With DFT-r2SCAN, we obtain for intermetallic Cu$_2$TiSn [P6$_3$/mmc, No. 194] a Cu-3d N(E$_F$) per eV per Cu atom of 0.054, a Ti-3d N(E$_F$) per eV per Ti atom of 0.94, a Sn-5s N(E$_F$) per eV per Sn atom of 0.015 and a Sn-5p N(E$_F$) per eV per Sn atom of 0.067.

With r2SCAN+rVV10, we obtain for the francium lead telluride Fr$_2$PbTe$_2$ [Ibam, No. 72] a Pb 6s PDOS per atom integrated over occupied states of 2.0, an occupied Pb 6s band centre relative to the VBM of -7.62 eV, a Pb 6p PDOS per atom integrated over occupied states of 1.9, a Te 5s PDOS per atom integrated over occupied states of 1.8, an occupied Te 5s band centre relative to the VBM of -10.15 eV and a Te 5p PDOS per atom integrated over occupied states of 4.9.

Calculations on the (105) surface plane of strontium copper phosphide Sr$_2$Cu$_6$P$_5$ [I4/mmm, No. 139] with DFT-r2SCAN yield a surface energy γ of 0.7 J/m2.

With DFT-r2SCAN, we obtain for RaNbF6 [C2/m] a calculated E$_{gap}$ of 0.8 eV.

With TASK, we obtain for MnGeSe4 [P2/m] a net magnetization of 0.5 μ_B/atom.

With DFT-PBEsol, we obtain for intermetallic Ti$_2$Ni [I4/mmm, No. 139] ((001) in-plane biaxial strain of +1.2%) a DOS within ~0.2 eV of E$_F$ of 0.740 states/eV per atom, a mean carrier speed at the Fermi energy of 3.484 10⁵ m/s, a total energy per atom referenced to zero strain of 1.976 meV atom⁻¹ and an avg. in-plane stress (+ = tension) of 2.280 GPa.

Calculations on the calcium manganese vanadium oxide CaMn$_3$V$_4$O$_{12}$ [C2/m, No. 12] with r2SCAN+U yield a stiffness matrix element C$_{11}$ of 373 GPa, a stiffness matrix element C$_{12}$ of 146 GPa, a stiffness matrix element C$_{13}$ of 146 GPa, a stiffness matrix element C$_{22}$ of 318 GPa, a stiffness matrix element C$_{23}$ of 137 GPa and a stiffness matrix element C$_{33}$ of 356 GPa.

With DFT-r2SCAN, we obtain for intermetallic La$_2$Ir$_2$Al [C2/c, No. 15] a R(450 nm) of 48 %, a R(550 nm) of 47 %, a R(633 nm) of 51 % and a R(650 nm) of 53 %.